DFT results

With r2SCAN+rVV10, we obtain for a Bi(0001) coating on YVO4(100) (zircon type) a spacing of 2.48 Å.